At the DFT (r2SCAN) level, rhombohedral CaLa2Ru (R3m) shows a crystal binding energy relative to isolated atoms of 4.22 eV atom⁻¹ and a ρ_calc of 4.84 g cm⁻³.

At the r2SCAN+rVV10 level, CsNpPo2 (P63/mmc) shows a crystal binding energy relative to isolated atoms of 3.82 eV atom⁻¹ and a ρ_calc of 7.51 g cm⁻³.

According to DFT (r2SCAN), orthorhombic Ti4VZn5 (Pmmm) has a crystal binding energy relative to isolated atoms of 3.29 eV atom⁻¹ and a ρ_calc of 6.28 g cm⁻³.

According to r2SCAN+rVV10, tetragonal CoCd4Po5 (I-4) has a crystal binding energy relative to isolated atoms of 2.42 eV atom⁻¹, a ρ_calc of 7.22 g cm⁻³ and a DFT+SOC formation energy of -0.081 eV atom⁻¹.